Crystal & Symmetry & Case & Functional & Remark & Result \\
\hline
AgSn2As3 & Cc & - & HSE06+SOC & - & S$_{undoped}$(300 K) with DOS scattering -150 μV/K; S$_{undoped}$(600 K) with DOS scattering -96 μV/K; S$_{undoped}$(900 K) with DOS scattering -67 μV/K \\
CuAl$_{3}$P$_{2}$Se$_{2}$ & P$\bar{4}$m2 & - & r2SCAN & - & max. thickness-shear k² 0.0 %; largest thin-film piezoelectric coefficient e$_{31}$,f 0.04 C/m2; highest figure of merit for piezoelectric energy harvesting 0 GPa \\
intermetallic YPd$_{2}$Cu & I4/mmm & - & r2SCAN & - & unscreened plasma frequency 5.08 eV; RMS Fermi velocity 7.77 ×10⁵ m/s; figure of merit ρ$_{0λ}$ 15.0 ×10⁻¹⁶ Ω m²; plasma frequency along the direction where it is lowest 4.78 eV; max. plasma freq. 5.65 eV; ρλ product along the best axis 11.7 ×10⁻¹⁶ Ω m² \\
C$_{12}$H$_{9}$GdN$_{2}$O$_{8}$ & Cc & - & r2SCAN+rVV10 & - & Gd-site V$_{zz}$ 4.65 ×10²¹ V/m²; gadolinium electric field gradient (EFG) asymmetry parameter 0.23; absolute value of eQV_zz/h at the gadolinium nucleus 143 MHz; highest pure quadrupole resonance frequency of gadolinium 72.0 MHz \\
manganese gallium molybdenum oxide MnGa$_{2}$MoO$_{6}$ & C2/c & - & HSE06 & - & highest Mn on-site moment magnitude within atom-centered spheres 4.24 μ_B; highest Mo on-site moment magnitude within atom-centered spheres 1.08 μ_B \\
CuCrZrS4 & Cm & - & r2SCAN & - & absolute value of eQV_zz/h at the chromium nucleus 7.50 MHz; highest pure quadrupole resonance frequency of chromium 3.81 MHz; Zr-site V$_{zz}$ 3.38 ×10²¹ V/m²; zirconium electric field gradient (EFG) asymmetry parameter 0.67; absolute value of eQV_zz/h at the zirconium nucleus 14.4 MHz; highest pure quadrupole resonance frequency of zirconium 4.01 MHz \\
HgCd2O3 & R-3m & - & r2SCAN+SOC & The undoped crystal's own electrons and holes change the coefficient by 10 μV/K or more up to 10¹⁹ per cm³ at 600 K and up to 10²⁰ at 900 K, and the second set's often at heavier doping and lower temperature too. Those values, of which some even have their sign reversed, hang on the gap, and on giving electrons and holes the same relaxation time. r2SCAN usually makes a gap too narrow. HSE06 gives these bands a gap of 1.35 eV & S$_{undoped}$(300 K) with DOS scattering -709 μV/K; S$_{undoped}$(600 K) with DOS scattering -330 μV/K; S$_{undoped}$(900 K) with DOS scattering -213 μV/K \\
NO3Br & P212121 & electrons & r2SCAN+SOC & - & peak τ-scaled power factor σS²/τ at 300 K under the constraint abs(S) ≥ 100 μV K⁻¹ 36 ×10¹⁰ W/(m K² s) \\
rubidium lutetium oxide RbLuO$_{2}$ & R$\bar{3}$m & absolute temperature 300 K & r2SCAN & - & frequency below which phonons contribute 50% of κ$_{L}$ 85 cm⁻¹; frequency below which phonons contribute 90% of κ$_{L}$ 154 cm⁻¹ \\
indium diiodide & Pnna & - & HSE06+D3 & - & calculated E$_{g}$ 2.10 eV \\
orthorhombic Te$_{2}$SO$_{7}$(010) covered by cubic TiN(100) & - & - & r2SCAN+rVV10 & this method failed a lab check: work of separation & work of separation per unit area 0.700 J m-2 \\
RbKPuBr₆ & P3̄1c & - & r2SCAN+rVV10 shifted to the HSE06 gap & - & refractive index perpendicular to the c axis at 589 nm 1.85; n$_{c}$(589 nm) 1.83 \\
SrMgP3O2N5 & P21/c & C on O's site, site 4e at 0.21 0.09 0.13 & r2SCAN with HSE06 band edges & - & (+1/+2) defect level above the top of the valence band 1.14 eV; (+1/+2) defect level below the bottom of the conduction band 4.48 eV; (-2/-1) defect level above the top of the valence band 3.48 eV; (-2/-1) defect level below the bottom of the conduction band 2.14 eV \\
Nb5GaSb2 & I4/mcm & (101) surface, ending in Nb over Sb & r2SCAN & - & displacement of surface niobium atoms away from the middle of the slab -0.46 angstrom \\
scandium nitride Sc$_{2}$N & I4$_{1}$/amd & - & r2SCAN & - & Sc–N nearest-neighbor distance 2.23 angstrom \\
intermetallic Zr$_{4}$CoAg & P4/mmm & - & HSE06 & - & minimum optical phonon frequency ω$_{min}$ at the Γ point (imaginary modes negative) 81.16 cm⁻¹ \\
CaCoC2 & Cc & - & r2SCAN & - & electron occupation of the 3d subshell per cobalt atom 7.8; cobalt 3d band centre (filled states only, Fermi level at zero) -2.11 eV; electron occupation of the 2p subshell per carbon atom 3.5; carbon 2p band centre (filled states only, Fermi level at zero) -4.85 eV \\
tantalum niobium carbide Ta$_{2}$Nb$_{2}$C$_{3}$ & C2/m & - & r2SCAN & - & tantalum 5d density of states at the Fermi energy per eV per tantalum atom 0.39; niobium 4d density of states at the Fermi energy per eV per niobium atom 0.68; carbon 2p density of states at the Fermi energy per eV per carbon atom 0.091 \\
LaLu0.875Sc0.125O3 & Pnma & random alloy & HSE06 & - & calculated E$_{g}$ 6.15 eV \\
Ga4AlAs3Sb2 & Imm2 & +0.75% biaxial strain in the (100) plane & r2SCAN & - & elastic strain energy 1.151 meV atom⁻¹; ⟨σ$_{∥}$⟩ (tension positive) 1.042 GPa \\
Mo7Cu & P4/mmm & - & HSE06 & doubtful: it includes the strain energy of another functional's geometry & formation energy 0.22 eV per atom \\
barium calcium selenide BaCa$_{3}$Se$_{4}$ & P6$_{3}$/mmc & - & r2SCAN+rVV10 & - & single-crystal elastic constant C11 84.5 GPa; single-crystal elastic constant C12 29.6 GPa; single-crystal elastic constant C13 31.6 GPa; single-crystal elastic constant C33 90.9 GPa; single-crystal elastic constant C44 38.2 GPa \\
cerium oxychloride & P4/nmm & absolute temperature 300 K & r2SCAN+U & - & phonon thermal conductivity 5.2 W m⁻¹ K⁻¹; κ$_{L}$ (isotopically pure) 5.2 W m⁻¹ K⁻¹; lattice thermal conductivity at a grain size of 100 nm 4.0 W m⁻¹ K⁻¹; phonon thermal diffusivity D$_{ph}$ 2.7 mm²/s; isochoric volumetric heat capacity 1.93 MJ/(m³ K); heat-capacity-weighted mean anharmonic linewidth relative to frequency (%) 1.9 \\
lanthanum iridium gold boride LaIr$_{3}$AuB & P6/mmm & - & r2SCAN & - & bulk elastic modulus 201 GPa \\